[r2SCANh] C4 Hf7 N16 Zr1 (space group P3m1): unit cell volume = 343.8 Å³, number of atoms in the cell = 28
[r2SCAN+SOC] Na2HgSiSe4 (space group I-42m): unit cell volume (Z = 2) = 387.2 Å³
[MEAM (force field)] Co1 Cu11 (space group C2/m): unit cell volume = 283.0 Å³, number of formula units Z = 2, volume per atom = 11.79 Å³
[GGA-PBE] As2 K1 O8 Sb1 (space group P-3m1): unit cell volume (Z = 1) = 211.2 Å³
[GGA-PBEsol] antiperovskite Mn3GaC (space group Pm-3m): unit cell volume = 53.20 Å³, number of atoms in the cell = 5
[PET-OMAD-S (machine-learned potential)] 2H-metallic silver: unit cell volume = 33.28 Å³, number of atoms in the cell = 2
[GGA-PBEsol] Sr4PbTe3Se2 (space group Cm): unit cell volume = 663.1 Å³, number of formula units Z = 2
[GFN1-xTB (tight binding)] Mo1 Se4 W1 (space group Cc) (remark: doubtful: it relaxed to a cell whose proportions differ from the given one's by over 8%): unit cell volume (24 atoms) = 461.1 Å³, volume per atom = 19.21 Å³
[MS2] matlockite-type lanthanum oxide chloride: unit cell volume = 116.0 Å³, number of atoms in the cell = 6
[r2SCAN+rVV10] Mo1 Se8 Sn2 W1 (space group P3m1): unit cell volume (12 atoms) = 277.5 Å³
[rVV10] NiO (space group Fm-3m) (remark: not the ground state): unit cell volume (8 atoms) = 76.50 Å³
[GGA-PBEsol] Co2 Ir1 Pd1 Si2 (space group P-4m2): unit cell volume = 80.26 Å³, number of formula units Z = 1
[GGA-PBEsol] Ag1 Ba2 Br6 Rb1 (space group R3): unit cell volume (hexagonal axes, Z = 3) = 1142 Å³
[MACE-MPA-0 (machine-learned potential)] YTaO4 (space group P21): unit cell volume (Z = 2) = 147.6 Å³
[r2SCAN+rVV10] Hf1 N4 Ti4 (space group Cm): unit cell volume = 196.0 Å³, number of atoms in the cell = 18, volume per atom = 10.89 Å³
[AM05] Pt2 Y1 Zn1 (space group P4/mmm): unit cell volume (Z = 1) = 67.47 Å³